First-principles data

Compound; Symmetry; Functional; Remark; Result
Fe₂GeSe₄; P4̄2m, no. 111; r2SCAN; -; magnetic moment 0.00 μB per formula unit
TiNd₂S₅; Pbam, no. 55; r2SCAN; 4f moments left out; total magnetic moment 0.00 μB per formula unit
MgPb₂F₆; I4/mmm, no. 139; r2SCAN; -; magnetic moment 0.00 μB per formula unit
VTaHf₂S₄Se₄; C2/m, no. 12; HSE06+D3(BJ); another spin order may be lower; total magnetic moment 2.00 μB/formula unit
CoZn₃Te₄O₁₂; P1̄, no. 2; PBEsol; another spin order may be lower; total spin moment 3.0 μB/formula unit
AlPt₅Y; P4/mmm, no. 123; r2SCAN; -; total magnetic moment 0.00 μB per formula unit
rock-salt manganese selenide; -; HISS; not the ground state; magnetic moment 5.0 μB/formula unit
LuAgNa₂Cl₆; P2₁/c, no. 14; r2SCAN; -; total magnetic moment 0.00 μB per formula unit
iron(II) tetrafluoroborate; C2/m, no. 12; r2SCAN+U+rVV10; -; net magnetic moment 0.00 μB per formula unit
CuMnP₂O₈; P2₁/m, no. 11; r2SCAN+U; -; total magnetic moment 4.00 μB per formula unit
AlCsF₃; I4mm, no. 107; r2SCAN; -; magnetic moment per formula unit 0.00 μB
InTeO₃Cl; P2₁/c, no. 14; r2SCAN+rVV10; -; total magnetic moment 0.00 μB per formula unit